Computed values

At the optB86b-vdW level, Bi2Na4Te (P4/mmm, No. 123) shows a volume of 29.8 Å³/atom.